DFT results

[r2SCAN+D3(BJ)] C10H4Br4N2 [Cc], at 4 GPa: longest distance from Br to its first shell of neighbours = 1.896 Å, change in volume = -17.20 %